Computed values

Co<sub>6</sub>AlSi (space group P4/mmm), Nb at infinite dilution
functional: r2SCAN
solution energy of Nb: -0.25 eV
Nb dissolution enthalpy under solute-saturated conditions: 0.88 eV
Nb solute misfit volume ΔV: 8.9 Å3